First-principles data

According to r2SCAN+rVV10, GeSn2S3Se3 (space group Cm) has a unit cell volume (Z = 2) of 424.2 Å³.

According to DFT-r2SCAN, Hg2TcF6 (space group P-1) has a unit cell volume (9 atoms) of 145.6 Å³ and a volume per atom of 16.18 Å³.

At the vdW-DF3-opt1 level, Mg2CdPd3Zn2 (space group Immm) shows a unit cell volume (16 atoms) of 246.8 Å³.

At the DFT-r2SCAN level, ScGa2AlO6 (space group C2/c) shows a unit cell volume of 429.5 Å³ and a number of formula units Z of 4.

At the PET-OMat-S (machine-learned potential) level, Ag4Sn (space group R-3m) shows a unit cell volume (hexagonal axes) of 294.2 Å³ and a number of atoms in the cell of 15.

At the DFT-PBEsol level, MoCo3Si5 (space group I-4m2) shows a unit cell volume of 234.6 Å³ and a number of formula units Z of 2.

According to DFT (LDA), Ag6Si (space group R-3m) has a unit cell volume (hexagonal axes, Z = 3) of 332.7 Å³.

At the DFT-r2SCAN level, Li9Sb2As (space group Immm) shows a unit cell volume of 396.0 Å³ and a number of atoms in the cell of 24.

According to DFT-r2SCAN, Cs2NpF6 (space group P-3m1) has a unit cell volume (9 atoms) of 187.7 Å³.

At the PET-MAD-S 1.6+D3(BJ) (machine-learned potential) level, FrScO2 (space group I-42d) shows a unit cell volume (Z = 4) of 341.7 Å³.

According to TM, HgInSb (space group C2/m) has a unit cell volume of 308.1 Å³ and a number of atoms in the cell of 12.

According to DFT-r2SCAN, PbOsF6 (space group P-1) has a unit cell volume of 126.2 Å³ and a number of formula units Z of 1.

At the DFT-PBEsol level, Co7Pt3 (space group C2/m) shows a unit cell volume of 239.6 Å³ and a number of formula units Z of 2.

According to DFT-PBEsol, PdGeSe (space group Pca21) has a unit cell volume (Z = 4) of 218.9 Å³.

At the DFT-r2SCAN level, LiBH4 (space group P-421m) shows a unit cell volume of 207.6 Å³, a number of atoms in the cell of 24 and a volume per atom of 8.650 Å³.

According to PET-OMat-S (machine-learned potential), HfNiSi2 (space group Pmn21) has a unit cell volume of 113.7 Å³ and a number of formula units Z of 2.

At the DFT-r2SCAN level, SrHf3N4 (space group R-3m) shows a unit cell volume (hexagonal axes, Z = 3) of 307.7 Å³.

At the DFT-r2SCAN level, HfTiH3 (space group R3m) shows a unit cell volume (hexagonal axes) of 139.5 Å³ and a number of atoms in the cell of 15.

At the DFT (LDA) level, MgBeI4 (space group I-4) shows a unit cell volume of 407.0 Å³ and a number of formula units Z of 2.

At the DFT-PBEsol level, HfO2 (space group P42/nmc) shows a unit cell volume (6 atoms) of 65.43 Å³.

According to DFT-HSE06, La4NAsSb2 (space group P2/m) has a unit cell volume (8 atoms) of 233.0 Å³.

At the WC level, Rb2MgH4 (space group I4/mmm) shows a unit cell volume (14 atoms) of 240.9 Å³ and a volume per atom of 17.21 Å³.

At the DFT-r2SCAN level, SrCl2F2 (space group C2/m) shows a unit cell volume of 221.3 Å³ and a number of atoms in the cell of 10.

According to r2SCAN+rVV10, Cs2ZnSi2As4 (space group P42/mcm) has a unit cell volume (Z = 2) of 473.9 Å³.